Calculated properties

compound	space group	system	functional	lattice thermal conductivity (k_L) [W/(m K)]	isotopically pure lattice thermal conductivity [W/(m K)]	κ_ph with boundary scattering for 100 nm grains [W/(m K)]	thermal diffusivity due to phonons [mm²/s]	C_V [MJ/(m³ K)]	heat-capacity-weighted anharmonic linewidth-to-frequency ratio in percent
tetragonal PdSb2O6	P42/mnm	T = 300 K	DFT-r2SCAN	26	27	14	10	2.61	0.79